DFT results

DFT-HSE06 predicts that monoclinic Ag₃In(PO₄)₂ in C2/m has a high-frequency dielectric constant of 3.38, a refractive index n of 1.84, a birefringence δ of 0.033, a R (below Eg) of 0.087 and a clamped-ion polarisability of 18.7 Å³ per formula unit.
DFT-HSE06 gives tetragonal Sr₃Fe₂O₄Cl₂ in I4/mmm a high-frequency dielectric constant of 3.93, a refractive index n of 1.98, a birefringence δ of 0.054, a R (below Eg) of 0.109 and a clamped-ion polarisability of 21.6 Å³ per formula unit.